Calculated properties

Formula & Space group & Theory & Remark & Average electron effective mass [m_0] \\
\hline
CoO$_{4}$PbRb$_{2}$ & I$\bar{4}$ & r2SCAN+U & - & 0.35 \\
Cs$_{2}$NaLuBi$_{2}$ & Ibam & r2SCAN+rVV10 & - & 0.24 \\
Rb$_{2}$MgGeO$_{4}$ & I$\bar{4}$ & optPBE-vdW & - & 0.39 \\
Al5P2As2Sb & I-4m2 & DFT-r2SCAN & doubtful & 0.44 \\
Ca$_{5}$Po$_{4}$Se & Immm & r2SCAN+rVV10 & - & 0.41 \\
Hf$_{2}$N$_{2}$Se & P6$_{3}$/mmc & r2SCAN+rVV10 & - & 0.43 \\
V$_{3}$O$_{2}$F$_{6}$ & P$\bar{1}$ & r2SCAN+U & - & 8.00 \\
ZnNi4O8 & R-3m & r2SCAN+U & - & 1.30 \\
RbAgPdCl$_{6}$ & P312 & r2SCAN+rVV10 & - & 6.60 \\
CsRbSr$_{2}$Bi$_{2}$ & P4mm & DFT-PBEsol & - & 0.16 \\
Rb2AgI3 & Pnma & r2SCAN+rVV10 & - & 0.34 \\
Rb$_{4}$BeAsP & R3m & mTASK & - & 0.43 \\